First-principles data

1. Pt2Pr (Fd-3m): r2SCAN elastic constant (C11) 241 GPa, elastic constant (C12) 126 GPa, elastic constant (C44) 82.8 GPa
2. RuMnBaAs2 (I-4m2): r2SCAN elastic constant (C11) 126 GPa, elastic constant (C12) 42.1 GPa, elastic constant (C13) 52.2 GPa, elastic constant (C33) 100 GPa, elastic constant (C44) 38.6 GPa, elastic constant (C66) 51.2 GPa
3. Ni2K3O4 (P2_1/m): r²SCAN+U elastic constant (C44) 22.5 GPa, elastic constant (C55) 27.8 GPa, elastic constant (C66) 13.0 GPa, elastic constant (C15) 2.5 GPa, elastic constant (C25) -5.6 GPa, elastic constant (C35) 16.3 GPa
4. AuNiY (C2/m): r2SCAN elastic constant (C46) 1.2 GPa
5. Ni3Ge2 (Pmma): r2SCAN elastic constant (C44) 93.1 GPa, elastic constant (C55) 62.7 GPa, elastic constant (C66) 89.0 GPa
6. NbTlO4 (P2/c): r2SCAN elastic constant (C44) 53.3 GPa, elastic constant (C55) 63.2 GPa, elastic constant (C66) 36.1 GPa, elastic constant (C15) 1.3 GPa, elastic constant (C25) -1.7 GPa, elastic constant (C35) 5.4 GPa
7. Ga3AgLa (I-4m2): r2SCAN elastic constant (C11) 134 GPa, elastic constant (C12) 46.3 GPa, elastic constant (C13) 59.3 GPa, elastic constant (C33) 137 GPa, elastic constant (C44) 52.5 GPa, elastic constant (C66) 44.0 GPa
8. Ti4CuGa3 (P4/mmm): r2SCAN elastic constant (C11) 218 GPa, elastic constant (C12) 67.3 GPa, elastic constant (C13) 97.4 GPa, elastic constant (C33) 200 GPa, elastic constant (C44) 111 GPa, elastic constant (C66) 57.6 GPa
9. CrZnLa2O6 (P-1): r²SCAN+U elastic constant (C44) 67.3 GPa, elastic constant (C55) 77.2 GPa, elastic constant (C66) 75.7 GPa, elastic constant (C14) 17.2 GPa, elastic constant (C15) -26.3 GPa, elastic constant (C16) 0.8 GPa
10. Al7Pt4La3 (C2/m): r2SCAN elastic constant (C11) 159 GPa, elastic constant (C12) 79.1 GPa, elastic constant (C13) 63.5 GPa, elastic constant (C22) 181 GPa, elastic constant (C23) 90.9 GPa, elastic constant (C33) 157 GPa
11. Zr4Sr4O11 (Pm): r2SCAN elastic constant (C46) -0.3 GPa
12. AgScSe2O8 (C2/m): r2SCAN elastic constant (C44) 23.7 GPa, elastic constant (C55) 17.7 GPa, elastic constant (C66) 25.9 GPa, elastic constant (C15) 18.5 GPa, elastic constant (C25) 18.5 GPa, elastic constant (C35) 13.9 GPa
13. Ca3Au4In4 (Immm): r2SCAN elastic constant (C11) 92.8 GPa, elastic constant (C12) 63.2 GPa, elastic constant (C13) 48.5 GPa, elastic constant (C22) 88.7 GPa, elastic constant (C23) 54.3 GPa, elastic constant (C33) 111 GPa
14. Sn2(SO4)F2·H2O (P21/c): r²SCAN+rVV10 elastic constant (C46) -1.7 GPa
15. Zn11Y3 (Immm): r2SCAN elastic constant (C44) 55.9 GPa, elastic constant (C55) 40.2 GPa, elastic constant (C66) 59.0 GPa
16. Ag3Ge5P6 (I-43m): r2SCAN elastic constant (C11) 110 GPa, elastic constant (C12) 55.2 GPa, elastic constant (C44) 53.1 GPa
17. Ga5Ru6Sc (Immm): r2SCAN elastic constant (C11) 341 GPa, elastic constant (C12) 147 GPa, elastic constant (C13) 120 GPa, elastic constant (C22) 319 GPa, elastic constant (C23) 157 GPa, elastic constant (C33) 348 GPa
18. VTiCa2O6 (C2/m): r²SCAN+U elastic constant (C46) 8.4 GPa
19. RuCrF6 (R-3): r²SCAN+U elastic constant (C11) 87.5 GPa, elastic constant (C12) 3.7 GPa, elastic constant (C13) 44.2 GPa, elastic constant (C33) 110 GPa, elastic constant (C44) 65.9 GPa, elastic constant (C14) -31.8 GPa
20. Co4Al3Ge (Pmmm): r2SCAN elastic constant (C44) 99.2 GPa, elastic constant (C55) 138 GPa, elastic constant (C66) 134 GPa
21. indium tribromide (C2/m): r²SCAN+rVV10 elastic constant (C11) 39.2 GPa, elastic constant (C12) 14.3 GPa, elastic constant (C13) 5.3 GPa, elastic constant (C22) 40.2 GPa, elastic constant (C23) 5.3 GPa, elastic constant (C33) 23.1 GPa
22. LuScO3 (P63cm): r2SCAN elastic constant (C11) 261 GPa, elastic constant (C12) 134 GPa, elastic constant (C13) 109 GPa, elastic constant (C33) 285 GPa, elastic constant (C44) 87.3 GPa
23. TiZrS6 (Pm): r²SCAN+rVV10 elastic constant (C46) 0.9 GPa
24. HgTi (P4/mmm): r2SCAN elastic constant (C11) 194 GPa, elastic constant (C12) 54.0 GPa, elastic constant (C13) 92.7 GPa, elastic constant (C33) 153 GPa, elastic constant (C44) 79.2 GPa, elastic constant (C66) 29.3 GPa
25. RuZr4Sc (C2/m): r2SCAN elastic constant (C11) 204 GPa, elastic constant (C12) 66.8 GPa, elastic constant (C13) 53.8 GPa, elastic constant (C22) 166 GPa, elastic constant (C23) 70.9 GPa, elastic constant (C33) 162 GPa
26. C6H7CdI2NO (P-1): r²SCAN+rVV10 elastic constant (C45) -0.3 GPa, elastic constant (C46) -0.2 GPa, elastic constant (C56) 0.3 GPa
27. La3Ni4Ge2Si2 (Immm): r2SCAN elastic constant (C44) 27.1 GPa, elastic constant (C55) 50.3 GPa, elastic constant (C66) 36.1 GPa
28. GaNi2SeS2 (P1): r2SCAN elastic constant (C24) 7.3 GPa, elastic constant (C25) -13.4 GPa, elastic constant (C26) -4.8 GPa, elastic constant (C34) -9.9 GPa, elastic constant (C35) 7.3 GPa, elastic constant (C36) 6.3 GPa
29. Ti6GeBi2 (P-62m): r2SCAN elastic constant (C11) 181 GPa, elastic constant (C12) 93.7 GPa, elastic constant (C13) 77.5 GPa, elastic constant (C33) 164 GPa, elastic constant (C44) 58.0 GPa
30. Au2CuGeTe4 (I-4): r²SCAN+rVV10 elastic constant (C16) 0.0 GPa
31. CdSbS2Br (C2/m): r2SCAN elastic constant (C46) 4.4 GPa
32. LaMgPd2Si2 (P-3m1): r2SCAN elastic constant (C11) 198 GPa, elastic constant (C12) 83.6 GPa, elastic constant (C13) 66.4 GPa, elastic constant (C33) 155 GPa, elastic constant (C44) 46.9 GPa, elastic constant (C14) 19.2 GPa